Calculated properties

| Crystal | Space group | Method | Result |
|---|---|---|---|
| PoZr | P6$_3$/mmc, No. 194 | r2SCAN | unit cell volume 104.6 Å³; number of atoms in the cell 4 |
| CoMn$_{14}$V | P4/mmm, No. 123 | MACE-MPA-0 (machine-learned potential) | unit-cell volume (16 atoms) 181.9 Å³; volume per atom 11.37 Å³ |
| CoPd | R-3m, No. 166 | EAM (force field) | unit cell volume (hexagonal axes) 79.26 Å³; number of atoms in the cell 6; volume per atom 13.21 Å³ |
| C$_5$H$_5$FBrN | P2$_1$/m, No. 11 | PET-OMat-S+D3(BJ) (machine-learned potential) | unit cell volume (Z = 2) 324.9 Å³ |
| Ge$_2$TlY$_2$ | P4/mbm, No. 127 | r2SCAN | conventional cell volume (Z = 2) 235.2 Å³ |
| GaO$_2$Rb | I-42d, No. 122 | PBEsol | unit-cell volume (Z = 4) 257.5 Å³; volume per atom 16.09 Å³ |
| SrY2Se4 | C2/m | HSEsol | volume of the conventional unit cell 418.2 Å³; number of formula units Z 2; volume per atom 29.87 Å³ |
| MgZnSSe | P3m1 | PET-MAD-S 1.6 (machine-learned potential) | volume of the conventional unit cell (8 atoms) 182.0 Å³; volume per atom 22.75 Å³ |
| B$_3$Ru$_7$ | P6$_3$mc, No. 186 | r2SCAN | unit cell volume (Z = 2) 227.5 Å³; volume per atom 11.38 Å³ |
| AlHSiSr | P3m1, No. 156 | PBEsol+D3(BJ) | cell volume (4 atoms) 70.29 Å³ |
| CsF$_6$HfK | P3m1, No. 156 | PET-MAD-S 1.6 (machine-learned potential) | cell volume 159.7 Å³; number of formula units Z 1 |
| As$_2$In$_3$Sb | P3m1, No. 156 | PBEsol | conventional cell volume 363.7 Å³; number of atoms in the cell 12 |
| KBaB5O9 | P21/c | r2SCAN | conventional cell volume (64 atoms) 803.2 Å³; volume per atom 12.55 Å³ |
| Hf3SiO | Cmcm | PBEsol | unit cell volume (20 atoms) 310.4 Å³; volume per atom 15.52 Å³ |
| Cu$_2$La$_2$Ni | Cmcm, No. 63 | r2SCAN | unit cell volume 433.8 Å³; number of formula units Z 4 |
| InPd$_2$Ti | P4/mmm, No. 123 | HSE06 | unit cell volume 66.69 Å³; number of atoms in the cell 4 |
| C$_{22}$H$_{19}$CuN$_3$O$_5$S | P1, No. 1 | r2SCAN+rVV10 | unit cell volume 485.0 Å³; number of formula units Z 1 |
| GaInO$_3$ | R-3c, No. 167 | PBEsol | unit-cell volume (hexagonal axes, Z = 6) 323.5 Å³; volume per atom 10.78 Å³ |
| BeCd$_4$MgSe$_5$Te | Cm, No. 8 | r2SCAN+D3(BJ) | unit cell volume (Z = 2) 644.9 Å³ |
| Cl$_8$Mg$_3$Sr | R-3m, No. 166 | r2SCAN+rVV10 | cell volume (hexagonal axes, 36 atoms) 936.7 Å³ |
| millerite (NiS) | - | LDA | cell volume (hexagonal axes) 230.6 Å³; number of formula units Z 9 |
| SnGe5 | P-4m2 | r2SCAN+rVV10 | unit cell volume 294.0 Å³; number of formula units Z 2 |
| AlGa$_3$La | I4mm, No. 107 | WC | conventional cell volume 204.6 Å³; number of formula units Z 2 |
| Se$_8$Sn$_2$TiZr | P2/m, No. 10 | PBE+D3(BJ) | volume of the unit cell 290.1 Å³; number of formula units Z 1 |
| Cu3Te2 | R32 | revTPSS | volume of the conventional unit cell (hexagonal axes) 284.5 Å³; number of atoms in the cell 15 |
| SrAu5 | F-43m | PBEsol | cell volume (24 atoms) 476.3 Å³; volume per atom 19.84 Å³ |
| GeTiZn | P-6m2, No. 187 | LDA | cell volume V 43.13 Å³; number of formula units Z 1 |
| 3R-S$_2$W | - | PBE+D3(BJ) | volume of the unit cell (hexagonal axes, Z = 3) 156.2 Å³ |
| Co$_2$Si$_2$Zr | I4/mmm, No. 139 | MS-B86bl | cell volume V 132.9 Å³; number of atoms in the cell 10 |
| CoFe$_2$Ni$_5$Pt$_8$ | I-42m, No. 121 | EAM (force field) | volume of the conventional unit cell 408.1 Å³; number of atoms in the cell 32; volume per atom 12.75 Å³ |
| AlN$_5$Sc$_3$Y | Cm, No. 8 | PBEsol | unit cell volume 226.6 Å³; number of formula units Z 2 |
| TlIn3P2Bi2 | C2 | PBEsol | unit cell volume (16 atoms) 503.1 Å³; volume per atom 31.44 Å³ |